With r2SCAN+U, we obtain for CrTlF4 (#15) a K/G of 2.02, a longitudinal sound velocity of 3.45 km/s, a transverse wave speed c_T of 1.88 km/s, an average elastic wave velocity v_m of 2.10 km/s, a Debye temp. of 256 K and a κ_L,min of 0.67 W/m-K.

With r2SCAN, we obtain for double perovskite UZnBa2O6 a K/G of 2.43, a longitudinal sound velocity of 5.01 km/s, a transverse wave speed c_T of 2.58 km/s, an average elastic wave velocity v_m of 2.89 km/s, a Debye temp. of 351 K and a κ_L,min of 0.94 W/m-K.